Simulation summary

r²SCAN predicts that NiPt6Sn in P4/mmm has a nearest neighbours (Ni–Pt) of 2.73 Å, a nearest neighbours (Pt–Pt) of 2.73 Å and a nearest neighbours (Pt–Sn) of 2.80 Å.
r²SCAN gives WFe4Ru in F-43m a nearest neighbours (Fe–Fe) of 2.37 Å, a nearest neighbours (Fe–Ru) of 2.78 Å and a nearest neighbours (W–Fe) of 2.78 Å.
r2SCAN+U gives Sr2CoO4 in C2/m a nearest neighbours (Co–O) of 1.78 Å and a nearest neighbours (Sr–O) of 2.45 Å.
r²SCAN predicts that Ti2Au2C in R-3m has a nearest neighbours (Ti–C) of 2.11 Å and a nearest neighbours (Ti–Au) of 2.80 Å.
r2SCAN+U+rVV10 predicts that Ba2MnI6 in P21/c has a nearest neighbours (Mn–I) of 2.86 Å and a nearest neighbours (Ba–I) of 3.45 Å.
r2SCAN+U gives Cu2TiV3(PO4)6 in P1 a nearest neighbours (P–O) of 1.51 Å, a nearest neighbours (V–O) of 1.86 Å, a nearest neighbours (Ti–O) of 1.88 Å and a nearest neighbours (Cu–O) of 2.11 Å.
r2SCAN+rVV10 predicts that Cs3SiTe3 in C2/m has a nearest neighbours (Si–Si) of 2.44 Å, a nearest neighbours (Si–Te) of 2.53 Å and a nearest neighbours (Cs–Te) of 3.70 Å.
r²SCAN gives La2SiBC in P21/m a nearest neighbours (B–C) of 1.52 Å, a nearest neighbours (Si–B) of 2.23 Å and a nearest neighbours (La–C) of 2.55 Å.
r²SCAN predicts that LaIr2Ge2 in I4/mmm has a nearest neighbours (Ir–Ge) of 2.47 Å and a nearest neighbours (La–Ge) of 3.26 Å.
r²SCAN predicts that RbCuF3 (rubidium copper trifluoride) in P4/mbm has a nearest neighbours (Cu–F) of 1.88 Å and a nearest neighbours (Rb–F) of 2.90 Å.
r2SCAN+rVV10 gives MgZrSe3 in P21/m a nearest neighbours (Mg–Se) of 2.60 Å and a nearest neighbours (Zr–Se) of 2.60 Å.
r²SCAN gives LaPd4Ga2Al in R-3m a nearest neighbours (Pd–Al) of 2.48 Å, a nearest neighbours (Pd–Ga) of 2.54 Å and a nearest neighbours (La–Pd) of 3.14 Å.